First-principles data

Within DFT-r2SCAN, orthorhombic SrCaMoO5 (strontium calcium molybdenum oxide) in P2_12_12_1 is found to have a net moment per formula unit of 0.00 μB.
α-Ti3SiC2 was studied in r2SCAN+D4, where its net moment per formula unit equals 0.00 μB.
NaNiF3 in Cmcm was studied in DFT-r2SCAN (remark: other calculations of this phase find no net moment), where its net moment per formula unit equals 2.01 μB.
triclinic NH4OsCl6 in P-1 was studied in r2SCAN+rVV10, where its net moment per formula unit equals 0.00 μB.
Mn5Si3-type V5Si3 was studied in LAK (remark: doubtful), where its net moment per formula unit equals 1.73 μB.
tetragonal AlWCo6 intermetallic in P4/mmm was studied in DFT-PBE (remark: another spin order may be lower), where its net moment per formula unit equals 1.09 μB.
Within DFT-r2SCAN, trigonal Fe2Co intermetallic in P-3m1 is found to have a net moment per formula unit of 7.22 μB.
Within r2SCAN+rVV10, hexagonal YScTe3 (yttrium scandium telluride) in P6_3/mmc is found to have a net moment per formula unit of 0.00 μB.
Within DFT-r2SCAN, orthorhombic Li2HgAl2S5 (lithium mercury aluminum sulfide) in C222_1 is found to have a net moment per formula unit of 0.00 μB.
Within r2SCAN+rVV10, TlPbCuO2 in P-1 is found to have a net moment per formula unit of 0.00 μB.
monoclinic MnCo2Ni8 intermetallic in C2/m was studied in DFT-r2SCAN, where its net moment per formula unit equals 13.03 μB.
Within DFT-r2SCAN, hexagonal ThPdPb intermetallic in P6_3mc is found to have a net moment per formula unit of 0.00 μB.
Within r2SCAN+rVV10, cubic YSc3O6 (yttrium scandium oxide) in Ia-3 is found to have a net moment per formula unit of 0.00 μB.
Within HISS, rhombohedral Ni4Zn intermetallic in R-3m (remark: doubtful: the cells may be in different spin or electronic states, so their differences needn't come from the stated change; other calculations of this phase find no net moment) is found to have a net moment per formula unit of 3.75 μB.
Within r2SCAN+rVV10, cubic Fr2NaAsI6 in Fm-3m is found to have a net moment per formula unit of 0.00 μB.
orthorhombic Na3CoO4 (sodium cobalt oxide) in Pmn2_1 was studied in r2SCAN+U, where its net moment per formula unit equals 4.0 μB.
La5CrPb3 in P-62m was studied in DFT-r2SCAN, where its net moment per formula unit equals 0.00 μB.
Within DFT-r2SCAN, tetragonal Fe2Co3NiSi2 (iron cobalt nickel silicide) in P-4m2 is found to have a net moment per formula unit of 10.90 μB.
tetragonal MgHgSe2 (magnesium mercury selenide) in I-42d was studied in r2SCANh, where its net moment per formula unit equals 0.00 μB.
delafossite CuGaO2 in R-3m was studied in r2SCAN+D4, where its net moment per formula unit equals 0.00 μB.
double perovskite Sr2NiUO6 was studied in r2SCAN+U (remark: the magnetic order is undecided), where its net moment per formula unit equals 0.00 μB.
Pb2Fe2OS2F2 in I4/mmm was studied in HISS (remark: another spin order may be lower), where its net moment per formula unit equals 8.00 μB.
Within vdW-DF-cx, monoclinic Y2Co2RhPb intermetallic in C2/m (remark: another spin order may be lower) is found to have a net moment per formula unit of 0.69 μB.
Within r2SCAN+rVV10, KCu8Se8 in Cmmm is found to have a net moment per formula unit of 0.00 μB.